First-principles data

At the r²SCAN level, a (0001)-oriented slab of Ir2In3 (~11 Å thick) shows a work function of 4.48 eV. At the r²SCAN level, a (31-1) slab of Ti2W2C3 (C2/m) shows a work function of 3.92 eV. At the r²SCAN level, the (-111) surface of Ni7PtGe8 (P-1) (no spin) shows a work function of 4.63 eV. According to r²SCAN, a (100) slab of Ti4CN3 (Pm-3m) (terminated by Ti2CN over Ti2N2) has a work function of 3.39 eV.